Computed values

crystal; space group; theory; result
Sr4SeTe3; Cmmm, orthorhombic; DFT (r2SCAN); conventional cell volume (16 atoms) 575.5 Å³
CuIr; P-3m1, trigonal; DFT (PBEsol); "volume of the conventional unit cell 52.07 Å³; number of formula units Z 2; volume per atom 13.02 Å³"
PbMgSeTe; R3m, rhombohedral; rVV10; volume of the unit cell (hexagonal axes, Z = 3) 401.6 Å³
NaRaAgAs2; F222, orthorhombic; DFT (r2SCAN); "unit-cell volume 513.1 Å³; number of atoms in the cell 20"
W2Pt3; I4/mmm; BEEF-vdW; "conventional cell volume (Z = 2) 157.8 Å³; volume per atom 15.78 Å³"
SrTiN2; P4/nmm, tetragonal; MACE-MPA-0 (machine-learned potential); cell volume V (Z = 2) 119.4 Å³
zinc-blende BeO; -; DFT (r2SCAN); "cell volume 54.93 Å³; number of atoms in the cell 8"
NbRuC; P4/nmm, tetragonal; PET-OMat-S (machine-learned potential); "unit cell volume 75.10 Å³; number of formula units Z 2; volume per atom 12.52 Å³"
AcCu3Te3; R-3, rhombohedral; DFT (r2SCAN); "conventional cell volume (hexagonal axes) 1120 Å³; number of formula units Z 6; volume per atom 26.67 Å³"
AgNiCo4S8; F-43m, cubic; DFT (r2SCAN); "volume of the unit cell 871.9 Å³; number of atoms in the cell 56; volume per atom 15.57 Å³"
RhAl3; Pm-3n, cubic; SCAN; "volume of the conventional unit cell (8 atoms) 114.1 Å³; volume per atom 14.27 Å³"
Ge2SSe; R-3m, rhombohedral; optB88-vdW; cell volume (hexagonal axes, 12 atoms) 266.1 Å³
MoO3; P6_3/m, hexagonal; r²SCANh; "unit cell volume (Z = 6) 366.2 Å³; volume per atom 15.26 Å³"
Dy3Ga5O12 garnet; -; r²SCAN+D3; "cell volume 1830 Å³; number of formula units Z 8"
Al2BNP2; Cm, monoclinic; PET-MAD-S 1.6 (machine-learned potential); "cell volume V 166.6 Å³; number of atoms in the cell 12"
Cs2CrRhS4; C2/c, monoclinic; r²SCAN+rVV10; "cell volume V (32 atoms) 881.6 Å³; volume per atom 27.55 Å³"
Zr2Rh3Si4; Cmce, orthorhombic; DFT (r2SCAN); unit cell volume (Z = 4) 539.3 Å³
ZrTi2C3; I4/mmm, tetragonal; PET-OMat-S (machine-learned potential); "cell volume V 135.2 Å³; number of atoms in the cell 12; volume per atom 11.26 Å³"
Cs4Ba2Cl4IBr3; Amm2, orthorhombic; MACE-MPA-0 (machine-learned potential); unit-cell volume (28 atoms) 1358 Å³
Cu2LaSbO2SSe; Imm2, orthorhombic; hybrid DFT (HSE06); "cell volume 534.5 Å³; number of formula units Z 4"
Li3SbS4; P-43m; optB88-vdW; "volume of the conventional unit cell 174.7 Å³; number of formula units Z 1; volume per atom 21.84 Å³"
InGaAl2P4; P1, triclinic; GFN1-xTB (tight binding); "volume of the unit cell 363.6 Å³; number of formula units Z 2"
CoRh3As4S4; R3; DFT (PBEsol); "unit cell volume (hexagonal axes, 36 atoms) 555.2 Å³; volume per atom 15.42 Å³"
Pt2AgAu; P2/m, monoclinic; EAM (force field); "cell volume 62.27 Å³; number of atoms in the cell 4"
Zr5Sn3; P6_3/mcm, hexagonal; LAK; unit cell volume (Z = 2) 380.2 Å³
Mn2CuIn; F-43m, cubic; DFT (PBEsol); volume of the unit cell (Z = 4) 227.2 Å³
chalcopyrite LiInSe2; -; PBE+D3(BJ); unit-cell volume (16 atoms) 410.5 Å³
RhSi2; I4/mcm, tetragonal; DFT (r2SCAN); cell volume (Z = 4) 168.4 Å³
Gd2S3-type Y2O3; Pnma, orthorhombic; CHGNet 0.3.0 (machine-learned potential); "cell volume (20 atoms) 262.2 Å³; volume per atom 13.11 Å³"
Y2In3Al2N7; R3m, rhombohedral; PET-OMAD-S+D3(BJ) (machine-learned potential); "volume of the unit cell (hexagonal axes) 485.8 Å³; number of atoms in the cell 42; volume per atom 11.57 Å³"
C14 YOs2; -; r²SCAN+rVV10; volume of the conventional unit cell (12 atoms) 212.6 Å³
antiperovskite Cu3ZnN; -; DFT (r2SCAN); "unit cell volume 58.95 Å³; number of atoms in the cell 5"